Simulation summary

PBEsol+DMFT run on ScFe4Si2 (P42/mnm, tetragonal), (001) surface plane, film thickness 5.6 Å finished: electronic heat capacity coefficient γ = 119.00 mJ/(mol K²)
PBEsol+DMFT run on Ni3O8 (R-3) finished: electronic heat capacity coefficient γ = 74.01 mJ/(mol K²)